r²SCAN run on triclinic BaCu2S3SeSi [P1, triclinic] finished: frequency of the strongest Raman-active phonon = 342 1/cm, percentage of the total Raman spectral area in the strongest line = 32, Raman efficiency dS/dΩ of the most intense line = 840 ×10⁻⁹ per cm per sr, Raman efficiency (total) = 2700 ×10⁻⁹ per cm per sr, isotropic average of the electronic dielectric tensor = 5.78